DFT results

At the DFT-r2SCAN level, the S-vacancy pair (S_N–Va_N) in alpha-GaN (remark: S_N–v_N(+4) may not be converged; at or just beyond a band edge in HSE06) shows a transition level above valence band (+4/+2) of -0.63 eV.
According to DD-RSH-CAM, Ca-site Li (Li_Ca) in Ca₃ZrSi₂O₉ (space group P2₁/c, monoclinic) (on the 4e position, fractional coordinates 0.36, 0.08, 0.39) (remark: further charges may be stable) has a transition level above valence band (0/-1) of 2.18 eV and a transition level below conduction band (0/-1) of 6.17 eV.